formula  symmetry  theory  remark  result
Li₂MgGe  Fm3̄m, #225  r²SCAN  -  total spin moment 0.00 μB/formula unit
CaCd₂Si₂I₆F₈  P3̄, #147  r²SCAN  -  total magnetic moment 0.00 μB per formula unit
Cs₂RbLuCl₆  Fm3̄m, #225  r²SCAN  -  magnetic moment per formula unit 0.00 μB
AgV(SO₄)₂  R3̄, #148  r²SCAN+U  -  magnetic moment per formula unit 2.00 μB
WMo3O12  Cm  r²SCAN  -  total magnetic moment per formula unit 0.00 μB
PrCoBN  P4/nmm, #129  r²SCAN  4f moments left out  net moment m per formula unit 0.00 μ_B
CsTlIn2Te4  I422  r²SCAN+rVV10  -  magnetic moment per formula unit 0.00 μB
Mn₂Fe₂N  P4/mmm, #123  PBEsol+SOC  -  total spin moment 10.34 μB/formula unit
V₅C₂H₄  I4/mmm, #139  GGA-PBE  -  net moment m per formula unit 0.00 μ_B
Mg₂Ta₂VO₈  C2/c, #15  r²SCAN+U  -  total magnetic moment per formula unit 0.00 μB
Ta6MoFe  I4/mmm  r²SCAN  -  magnetic moment 0.00 μB per formula unit
FeZnGeO₄  Pnma, #62  r²SCAN  -  total spin moment per formula unit 0.00 μB
Cr₅Se₈  C2/m, #12  r²SCAN  the magnetic order is undecided  magnetic moment 15.01 μB per formula unit
MoCrSiGe  P2₁, #4  GGA-PBEsol  another spin order may be lower  magnetic moment per formula unit 1.44 μB
Li₈CoO₆  P6₃cm, #185  DFT-LDA  -  magnetic moment 4.99 μB/formula unit
Sr₂AlMnO₅F  Pmmm, #47  GGA-PBEsol  not the ground state  magnetic moment per formula unit 3.00 μB
RhCu₃H  P3m1, #156  DFT-LDA  -  magnetic moment 0.00 μB per formula unit
CuMnS₂  Pna2₁, #33  r²SCAN  -  net magnetic moment 4.0 μB per formula unit
CoNi₄H  P2/m, #10  r²SCAN  -  total spin moment 4.16 μB/formula unit
HfZrGa₆  I4mm, #107  GGA-PBEsol  -  magnetic moment 0.00 μB per formula unit
KCoFe₃O₇  P3, #143  r²SCAN+U  -  magnetic moment 0.00 μB/formula unit
NiTa2F12  P-1  rVV10  -  total magnetic moment 2.00 μB/formula unit
KCdBi  P6₃/mmc, #194  r²SCAN  -  total magnetic moment 0.00 μB/formula unit
lanthanum oxyselenide (La₂O₂Se)  P3̄m1, #164  r²SCAN  -  magnetic moment 0.00 μB/formula unit